At the Stillinger-Weber (force field) level, Zn3SSe2 [I-4m2] shows a conventional cell volume of 262.7 Å³ and a number of formula units Z of 2.

According to PET-OMAD-S (machine-learned potential), KLaO2 [R-3m] has a volume of the unit cell (hexagonal axes) of 215.7 Å³ and a number of formula units Z of 3.

According to r²SCAN+U, sodium manganese trichloride [Pnma] has a cell volume V of 442.2 Å³ and a number of formula units Z of 4.

At the PET-MAD-S 1.6 (machine-learned potential) level, Li2C2N2SeS [Pm] shows a cell volume of 175.2 Å³ and a number of atoms in the cell of 8.

At the SevenNet-l3i5 (machine-learned potential) level, half-Heusler yttrium platinum antimonide shows a cell volume V of 290.7 Å³ and a number of atoms in the cell of 12.

At the DFT (r2SCAN) level, Y3IrZn2 [P4/mmm] shows a cell volume V (6 atoms) of 129.9 Å³ and a volume per atom of 21.66 Å³.

According to DFT (PBEsol), Y3Sc2InN6 [Pmm2] has a unit cell volume of 156.0 Å³, a number of formula units Z of 1 and a volume per atom of 13.00 Å³.

At the DFT (PBEsol) level, SiSb2 [Pa-3] shows a volume of the conventional unit cell of 292.0 Å³ and a number of atoms in the cell of 12.

At the HISS level, Ge9C [R3m] shows a unit-cell volume (hexagonal axes) of 608.2 Å³ and a number of atoms in the cell of 30.

According to HISS, Zr2Fe [I4/mcm] has a unit cell volume of 223.0 Å³ and a number of formula units Z of 4.

At the r²SCAN+rVV10 level, C12H19BO4 [P-1] shows a unit cell volume of 601.2 Å³ and a number of atoms in the cell of 72.

At the DFT (PBE) level, ordered In0.75Al0.25P [P-43m] shows a cell volume (8 atoms) of 200.3 Å³ and a volume per atom of 25.04 Å³.